Computed values

Calculations on tetragonal FeNi6Rh (P4/mmm) with r2SCAN yield an energy above hull (E_hull) of 29 meV atom⁻¹, a cohesive energy of 4.79 eV atom⁻¹, a total DOS at the Fermi energy of 0.99 per eV per atom, a bare electronic specific heat coefficient γ of 18.64 mJ/(mol K²) and a calculated density of 9.46 g/cm3.
With r2SCAN, we obtain for tetragonal YPd15In4 (P4/mmm) an energy above hull (E_hull) of 25 meV atom⁻¹, a cohesive energy of 4.31 eV atom⁻¹, a total DOS at the Fermi energy of 0.69 per eV per atom, a bare electronic specific heat coefficient γ of 32.2 mJ/(mol K²) and a calculated density of 10.97 g/cm3.
Calculations on tetragonal PdCo4 (I4/m) with PBEsol+DMFT yield a coefficient of the T-linear term in the electronic heat capacity of 82.95 mJ/(mol K²).
With r2SCAN+rVV10, we obtain for rhombohedral Ba8NSe3S3 (R-3m) an energy above hull (E_hull) of 49 meV atom⁻¹, a cohesive energy of 4.68 eV atom⁻¹, a total DOS at the Fermi energy of 0.14 per eV per atom, a bare electronic specific heat coefficient γ of 5.0 mJ/(mol K²) and a calculated density of 4.52 g/cm3.
With r2SCAN, harmonic, we obtain for SrMg4Pd (Pmma) an upper-to-lower edge frequency ratio of the lowest phonon band gap (r2SCAN, 1 if no gap) of 1.1, a zero-point energy (r2SCAN) of 29.1 meV atom⁻¹ and a r²SCAN-calculated S_vib at 298 K of 211.2 J/(mol K).
Calculations on C36 TaZn2 (P63/mmc) with r2SCAN yield an energy above hull (E_hull) of 0.0 meV atom⁻¹, a cohesive energy of 3.79 eV atom⁻¹, a total DOS at the Fermi energy of 0.30 per eV per atom, a bare electronic specific heat coefficient γ of 2.10 mJ/(mol K²), a calculated density of 11.86 g/cm3 and an energy of formation including the spin-orbit interaction of -0.160 eV atom⁻¹.
With r2SCAN+U+rVV10, we obtain for triclinic HgVCl3 (P-1) an energy above hull (E_hull) of 89 meV atom⁻¹, a total DOS at the Fermi energy of 0.40 per eV per atom, a bare electronic specific heat coefficient γ of 4.70 mJ/(mol K²), a calculated density of 4.54 g/cm3 and an energy of formation including the spin-orbit interaction of -1.147 eV atom⁻¹.
With PBEsol+DMFT, we obtain for rhombohedral LaNi2Si (R-3m) a coefficient of the T-linear term in the electronic heat capacity of 7.696 mJ/(mol K²).
In experiments on TiN (Fm-3m), the linear thermal expansion coefficient is 9.35 10⁻⁶/K (298 to 1373 K), the heat capacity is 37.07 J/(mol K) (rock-salt, 298 K) and the standard entropy is 7.24 cal/(mol K) (298 K, nonstoichiometric compound). With r2SCAN, we obtain for rocksalt TiN (Fm-3m) a directionally averaged linear coefficient of thermal expansion (CTE) at 300 K of 6.569 ×10⁻⁶ K⁻¹, a thermodynamic Grüneisen parameter γth at 300 K of 1.801, a Cp at 300 K of 37.50 J/(mol K) and an entropy at 298.15 K of 29.94 J/(mol K).
With PBEsol+DMFT, we obtain for the (10-10) surface of WCo5 (P-62m) (11.3 Å film) a coefficient of the T-linear term in the electronic heat capacity of 70.14 mJ/(mol K²).
Calculations on FePtAl2 (P4/mmm) with PBEsol+DMFT yield a coefficient of the T-linear term in the electronic heat capacity of 2.456 mJ/(mol K²).
Calculations on orthorhombic Ca2Cu3As4 (Ibam) with r2SCAN yield an energy above hull (E_hull) of 0.0 meV atom⁻¹, a cohesive energy of 3.68 eV atom⁻¹, a total DOS at the Fermi energy of 0.21 per eV per atom, a bare electronic specific heat coefficient γ of 4.41 mJ/(mol K²) and a calculated density of 5.61 g/cm3.
With r2SCAN+rVV10, we obtain for trigonal TmAgTe2 (P-3m1) an isochoric heat capacity CV at T = 50 K of 59.6 J/(mol K), an isochoric heat capacity CV at T = 100 K of 86.0 J/(mol K), an isochoric heat capacity CV at T = 200 K of 96.0 J/(mol K), an isochoric heat capacity CV at T = 298 K of 98.0 J/(mol K), an isochoric heat capacity CV at T = 600 K of 99.2 J/(mol K) and an isochoric heat capacity CV at T = 1000 K of 99.6 J/(mol K).
Calculations on monoclinic Mg2Rh3Ir3B4 (Pm) with r2SCAN yield an energy above hull (E_hull) of 0.0 meV atom⁻¹, a cohesive energy of 5.99 eV atom⁻¹, a total DOS at the Fermi energy of 0.18 per eV per atom, a bare electronic specific heat coefficient γ of 5.0 mJ/(mol K²), a calculated density of 10.78 g/cm3 and an energy of formation including the spin-orbit interaction of -0.485 eV atom⁻¹.
Calculations on BaSrAg2P2 (P-3m1) with PET-OMAD-S (machine-learned potential) yield a minimum optical phonon frequency ω_min at the Γ point (imaginary modes negative) of 76.29 cm⁻¹, a directionally averaged linear coefficient of thermal expansion (CTE) at 300 K of 15.03 ×10⁻⁶ K⁻¹, a linear thermal expansion coefficient perpendicular to the c axis at 300 K of 17.95 ×10⁻⁶ K⁻¹, a linear thermal expansion coefficient parallel to the c axis at 300 K of 9.185 ×10⁻⁶ K⁻¹, a thermodynamic Grüneisen parameter γth at 300 K of 1.471 and a Cp at 300 K of 145.98 J/(mol K).
With r2SCAN, we obtain for tetragonal Mg2CoIr5B2 (P4/mbm) a 50 K vibrational entropy of 25 J/(mol K), a 100 K vibrational entropy of 87 J/(mol K), a 200 K vibrational entropy of 198 J/(mol K), a 298 K vibrational entropy of 279 J/(mol K), a 600 K vibrational entropy of 440 J/(mol K) and a 1000 K vibrational entropy of 564 J/(mol K).